monoclinic La2Mg2N2SO (Pm, No. 6) was studied in PBEsol, where its cell volume V equals 146.5 Å³ and its number of atoms in the cell equals 8.

triclinic SnAg2BaSe2STe (P1, No. 1) was studied in SevenNet-l3i5+D3(BJ) (machine-learned potential), where its volume of the unit cell (Z = 1) equals 220.4 Å³ and its volume per atom equals 27.55 Å³.

Within r2SCAN+rVV10, rhombohedral InCuRb2I6 (R3, No. 146) is found to have a unit cell volume (hexagonal axes, Z = 3) of 1190 Å³.

Within HSE06, monoclinic InMg2CuSe4 (Cm, No. 8) is found to have a unit cell volume (16 atoms) of 411.0 Å³ and a volume per atom of 25.69 Å³.

trigonal Ni2Fe3 (P-3m1, No. 164) was studied in PBEsol, where its unit cell volume (5 atoms) equals 61.38 Å³.

Sr2AgP (R-3m) was studied in PBEsol+D3(BJ), where its unit cell volume (hexagonal axes) equals 359.5 Å³ and its number of formula units Z equals 3.

monoclinic Ni3TeSe (P2_1/m, No. 11) was studied in r2SCAN, where its volume of the unit cell equals 159.6 Å³ and its number of formula units Z equals 2.

cubic Ni7LuO12 (Im-3, No. 204) was studied in r2SCAN, where its conventional cell volume (40 atoms) equals 362.8 Å³ and its volume per atom equals 9.070 Å³.

monoclinic BiSbN2F2 (C2/c, No. 15) was studied in PET-MAD-S 1.6+D3(BJ) (machine-learned potential), where its unit cell volume equals 348.9 Å³, its number of formula units Z equals 4 and its volume per atom equals 14.54 Å³.

Within r2SCAN, SrLa2SnO6 (R-3) is found to have a unit-cell volume (hexagonal axes) of 469.0 Å³ and a number of atoms in the cell of 30.

Within PBEsol, hexagonal Zr2Ti (P6/mmm, No. 191) is found to have a conventional cell volume of 60.12 Å³ and a number of formula units Z of 1.

Within r2SCAN+SOC, orthorhombic RuTa (Pnma, No. 62) is found to have a volume of the conventional unit cell (8 atoms) of 127.6 Å³ and a volume per atom of 15.95 Å³.

Within PBEsol, tetragonal ZnPt6Li (P4/mmm, No. 123) is found to have a unit cell volume of 114.0 Å³, a number of formula units Z of 1 and a volume per atom of 14.25 Å³.

monoclinic AgMo5 (C2/m, No. 12) was studied in r2SCAN+SOC, where its cell volume V (Z = 2) equals 190.4 Å³.

rhombohedral PdCo3Si4 (R3, No. 146) was studied in PBE, where its unit-cell volume (hexagonal axes, 24 atoms) equals 281.3 Å³.

Within HSE06, monoclinic Ti5Sr2Ba3O15 (C2/m, No. 12) is found to have a unit cell volume of 614.0 Å³ and a number of atoms in the cell of 50.

rhombohedral AlInPSb (R3m, No. 160) was studied in PET-OMAD-S (machine-learned potential), where its cell volume V (hexagonal axes) equals 321.3 Å³ and its number of formula units Z equals 3.

Within r2SCAN+rVV10, monoclinic NpLaK2Te4 (P2/m, No. 10) is found to have a conventional cell volume of 300.8 Å³, a number of atoms in the cell of 8 and a volume per atom of 37.60 Å³.

Within PBEsol, tetragonal NiCo2Al (P4/mmm, No. 123) is found to have a volume of the unit cell of 43.87 Å³ and a number of atoms in the cell of 4.

cubic AlPtMnNb (F-43m, No. 216) was studied in OFR2, where its cell volume (16 atoms) equals 231.0 Å³.

orthorhombic Ag3Ti2 (Cmcm, No. 63) was studied in EAM (force field), where its conventional cell volume equals 352.3 Å³ and its number of atoms in the cell equals 20.

monoclinic CrCsP2S7 (C2, No. 5) was studied in PBE, where its unit cell volume equals 605.9 Å³ and its number of formula units Z equals 2.

Within OFR2, dreyerite (bismuth orthovanadate) is found to have a volume of the conventional unit cell of 341.6 Å³ and a number of atoms in the cell of 24.

triclinic VTaO5 (P-1, No. 2) was studied in HSE06, where its unit cell volume equals 155.9 Å³ and its number of atoms in the cell equals 14.